According to r²SCAN, Fe₂YCAs (space group #63) has a unit cell volume of 285.8 Å³ and a number of atoms in the cell of 20. According to r²SCAN, GaZn₂AuBa (space group #44) has a volume of the conventional unit cell of 224.4 Å³ and a number of formula units Z of 2. At the SCAN level, chalcopyrite BeSiN₂ shows a volume of the conventional unit cell (16 atoms) of 132.7 Å³. According to r²SCAN, Al (space group #166) has a cell volume (hexagonal axes, 36 atoms) of 840.3 Å³. At the GGA-PBEsol level, Hf (space group #225) shows a unit cell volume of 85.95 Å³ and a number of atoms in the cell of 4. According to MS2, ordered Cs₀.₅Rb₀.₅Cd₀.₅Zn₀.₅F₃ (space group #216) has a conventional cell volume of 638.8 Å³ and a number of atoms in the cell of 40. At the DFT-LDA level, YFe2Al10 (space group Cmcm) shows a cell volume (Z = 4) of 771.7 Å³. At the r²SCAN level, TiSnF6 (space group C2) shows a unit cell volume of 709.4 Å³, a number of formula units Z of 6 and a volume per atom of 14.78 Å³. According to GGA-PBEsol, Zn₂AgMg (space group #225) has a cell volume of 252.6 Å³ and a number of atoms in the cell of 16. According to DFT-LDA, In₃P₂As (space group #119) has a conventional cell volume (12 atoms) of 309.3 Å³ and a volume per atom of 25.77 Å³. At the WC level, alpha-WO₃ (space group #129) shows a cell volume of 111.3 Å³, a number of atoms in the cell of 8 and a volume per atom of 13.92 Å³. According to MACE-MPA-0 (machine-learned potential), Cu₂Mg (space group #141) has a volume of the unit cell of 174.8 Å³, a number of atoms in the cell of 12 and a volume per atom of 14.57 Å³. At the GGA-PBEsol level, AgRh₃La₂ (space group #166) shows a conventional cell volume (hexagonal axes) of 339.1 Å³ and a number of formula units Z of 3. According to r²SCAN, InTaP₂O₈ (space group #15) has a unit cell volume of 813.1 Å³ and a number of formula units Z of 4. At the MS0 level, TiIrAgGa (space group F-43m) shows a unit-cell volume (Z = 4) of 240.6 Å³ and a volume per atom of 15.04 Å³. According to r²SCAN, AlAgNb₄C₂ (space group #187) has a unit cell volume of 119.0 Å³, a number of formula units Z of 1 and a volume per atom of 14.88 Å³. According to GGA-PBEsol, Li₂BeGeSe₄ (space group #40) has a unit cell volume of 698.7 Å³ and a number of formula units Z of 4. According to GGA-PBEsol, Ga₂AlAg₃Se₆ (space group #157) has a unit cell volume of 254.2 Å³ and a number of atoms in the cell of 12. According to r²SCAN, alpha-IrV has a cell volume (Z = 4) of 108.7 Å³ and a volume per atom of 13.59 Å³. At the r²SCAN level, IrTi₂WO₈ (space group #35) shows a unit-cell volume (Z = 2) of 259.8 Å³ and a volume per atom of 10.83 Å³. At the r2SCAN+rVV10 level, Sn₃HfS₆Se₂ (space group #156) shows a cell volume V (Z = 1) of 285.3 Å³ and a volume per atom of 23.77 Å³. At the AM05 level, AlAg₄ (space group #71) shows a volume of the unit cell of 163.1 Å³ and a number of atoms in the cell of 10. According to GGA-PBEsol, SnCdSb₂ (space group #160) has a conventional cell volume (hexagonal axes) of 412.5 Å³, a number of atoms in the cell of 12 and a volume per atom of 34.37 Å³. According to PET-MAD-S 1.6 (machine-learned potential), Zr₃Pb₂CaO₉ (space group #99) has a unit cell volume of 216.8 Å³ and a number of atoms in the cell of 15. At the r²SCAN level, Ti3RhPdIn3 (space group P-6) shows a volume of the conventional unit cell of 143.2 Å³ and a number of atoms in the cell of 8. At the r2SCAN+D4 level, bayerite AlO₃H₃ (space group #14) shows a unit cell volume (28 atoms) of 200.5 Å³. According to HISS, Al₃InN₃P (space group #38) has a cell volume (16 atoms) of 216.9 Å³. At the DFT-LDA level, GaInRb₂Se₄ (space group #121) shows a unit-cell volume of 437.7 Å³ and a number of formula units Z of 2. At the PET-OMat-S (machine-learned potential) level, TiZrV₂N₄ (space group #25) shows a cell volume V of 79.67 Å³ and a number of formula units Z of 1. According to r2SCAN+rVV10, I₂O₃ (space group #63) has a unit-cell volume (Z = 4) of 386.4 Å³ and a volume per atom of 19.32 Å³. At the PET-OMat-S (machine-learned potential) level, Ta3NbC2N2 (space group P3m1) shows a unit cell volume (8 atoms) of 110.3 Å³. At the r2SCAN+rVV10 level, Ra₂CsBr₅ (space group #140) shows a unit cell volume of 1224 Å³ and a number of atoms in the cell of 32.